Ag3 Cd1 Cl8 (C2/m); r2SCAN+rVV10; states at the Fermi level per eV per atom of its element (Ag 4d) 0.47; states at the Fermi level per eV per atom of its element (Cd 4d) 0.003; states at the Fermi level per eV per atom of its element (Cl 3p) 0.34
C5H8O7P2S2 (C2/c); r2SCAN+rVV10 shifted to the HSE06 gap; refractive index at 589 nm (at 34° from c) 1.64; refractive index at 589 nm (along b) 1.90; refractive index at 589 nm (at 44° from a) 1.91
C₄H₁₀N₂O₂ (Pnma); r2SCAN+rVV10; field gradient Vzz (O) -12.3 ×10²¹ V/m²; field gradient's asymmetry (O) 0.61; quadrupole coupling size (O) 7.61 MHz; highest NQR line (O) 2.15 MHz; field gradient Vzz (N) -4.84 ×10²¹ V/m²; field gradient's asymmetry (N) 0.70
C₆O₂F₄ (fluoranil) (P2₁/c), (102̄) facet; r2SCAN+rVV10; surface energy 0.1 J/m²
CrMoF6 (R-3), (11-26) surface; r2SCAN+U; surface energy 1.3 J/m²
As1 Be2 Ge2 P3 (C2), O_As; r2SCAN with HSE06 band edges (remark: further charges may be stable); zero phonon line (hole capture at charge -1) 0.88 eV; relaxation energy (hole capture at charge -1) 0.36 eV; mean phonon energy (hole capture at charge -1) 34 meV; lower bound on the Huang Rhys factor (hole capture at charge -1) 10.7; classical barrier to nonradiative capture (hole capture at charge -1) 0.19 eV; emission peak if radiative (hole capture at charge -1) 0.52 eV
Al1 N1 O1 Zn1 (Pca2₁), at 600 K; r2SCAN; lattice thermal conductivity within one 100 nm grain (a) 7.0 W/(m K); lattice thermal conductivity within one 100 nm grain (b) 3.0 W/(m K); lattice thermal conductivity within one 100 nm grain (c) 9.1 W/(m K)
Al7 Cu2 Y3 (R3̄m); r2SCAN; density 4.41 g/cm³; energy above competing phases -8 meV/atom; cohesive energy 4.31 eV/atom; states at Fermi level 0.40 per eV per atom